{"formula": "Xe", "sg": "P63/mmc", "case": "at 1.5 GPa", "xc": "HSE06+D3", "relative change in volume ΔV/V_0 [%]": -28.77}
{"formula": "Sr2Pt4SnGeSi2", "sg": "P-4m2", "case": "at 8 GPa", "xc": "r2SCAN meta-GGA", "relative change in volume ΔV/V_0 [%]": -5.751}
{"formula": "Y8Te3", "sg": "No. 166", "case": "8 GPa", "xc": "r2SCAN meta-GGA", "relative change in volume ΔV/V_0 [%]": -13.21}
{"formula": "BSi2P", "sg": "No. 122", "case": "4 GPa", "xc": "r2SCAN meta-GGA", "relative change in volume ΔV/V_0 [%]": -2.942}
{"formula": "TiMn2Fe5", "sg": "No. 139", "case": "5 GPa", "xc": "DFT (PBEsol)", "remark": "doubtful", "relative change in volume ΔV/V_0 [%]": -2.508}